{"compound": "Sn3GeTe4", "space_group": "R3m", "system": "temperature: 600, bands: hse06, carriers: electrons, doping: 19", "method": "AMSET without the carriers' screening of phonons (r²SCAN's bands fitted to HSE06's, with spin-orbit coupling)", "intrinsic electron–polar-phonon scattering rate at 600 K [per ps]": 40.9, "n-type Seebeck coefficient S (10¹⁹ cm⁻³, 600 K, AMSET) [μV/K]": -299}